First-principles data

[r²SCAN+rVV10] orthorhombic Mg2HgS3 (space group Cmc21, #36): εs = 9
[PBEsol] monoclinic Na2YBiTe3Se (space group Pm, #6), +2% biaxial strain in the (010) plane: εs = 23
[r²SCAN and r²SCAN+rVV10] WMo2S6 (space group P-6m2): εs = 11
[PBEsol] SnNb2O6 (space group C2/c), -4.5% biaxial strain in the (001) plane: εs = 61
[r2SCAN] orthorhombic LaGaOSe2 (space group Pca21, #29): εs = 16
[r2SCAN] AgBiSF2 (space group Cmcm): εs = 59
[r2SCAN] monoclinic InGaB4N6 (space group Cm, #8) (remark: doubtful): εs = 11
[r²SCAN and r²SCAN+rVV10] rhombohedral TlYSe2 (space group R-3m, #166): εs = 20
[r²SCAN+D3(BJ)] rhombohedral Ba2LaTaS6 (space group R-3, #148): εs = 58
[PBEsol] monoclinic Tl2HfZrS4Cl2 (space group Pm, #6) (remark: doubtful): εs = 26
[r2SCAN] orthorhombic lead uranate (PbUO4) (space group Pbcm, #57): εs = 34
[r²SCAN+U and HSE06] K3Mn2F7 (space group I4/mmm): εs = 10